Simulation summary

Within EAM (force field), cubic W3Ti (Pm-3n, no. 223) is found to have a unit cell volume (8 atoms) of 133.1 Å³ and a volume per atom of 16.64 Å³. Within r²SCAN, γ-TiCu (P4/nmm) is found to have a unit cell volume of 56.40 Å³ and a number of formula units Z of 2. trigonal LiGaPaCl6 (P-31c, no. 163) was studied in r²SCAN+rVV10, where its unit cell volume (Z = 2) equals 495.9 Å³. Within GGA-PBE, rhombohedral Zr2FeAl3 (R-3m, no. 166) is found to have a unit cell volume (hexagonal axes) of 304.4 Å³ and a number of atoms in the cell of 18. Within LDA, monoclinic Ba3CoC4 (C2/m, no. 12) is found to have a unit cell volume (Z = 2) of 311.5 Å³. Within GGA-PBE, hexagonal AgScO2 (P6_3/mmc, no. 194) is found to have a unit cell volume (Z = 2) of 112.9 Å³. hexagonal WPBr (P-6m2, no. 187) was studied in PBE+D3(BJ), where its unit cell volume equals 106.5 Å³ and its number of atoms in the cell equals 6. Zr2Ge3 (Pmmn) was studied in r²SCAN, where its unit cell volume (40 atoms) equals 741.2 Å³. orthorhombic Hf2Ti3Ni2Os3 (Immm, no. 71) was studied in r²SCAN, where its unit cell volume equals 303.8 Å³ and its number of atoms in the cell equals 20. orthorhombic SiSe2 (C222_1, no. 20) was studied in TPSS, where its unit cell volume (24 atoms) equals 710.2 Å³. Within GGA-PBEsol, rhombohedral AuSn2Sb (R3m, no. 160) is found to have a unit cell volume (hexagonal axes, Z = 3) of 309.5 Å³. monoclinic InTaO2 (Pm, no. 6) was studied in r²SCAN, where its unit cell volume (80 atoms) equals 1381 Å³ and its volume per atom equals 17.26 Å³.